{"formula": "Fm3̄m Ag(110)/Pna2₁ MgSiN₂(010)", "xc": "r2SCAN+rVV10", "closest atomic contact across the interface [Å]": 2.18, "interfacial dipole energy [eV]": 0.454}
{"formula": "Pm-3m ErMg(100) on Pmc21 ScAlN2(010) [wurtzite (10-10)]", "xc": "r2SCAN+rVV10", "closest atomic contact across the interface [Å]": 2.23, "interfacial dipole energy [eV]": 1.42}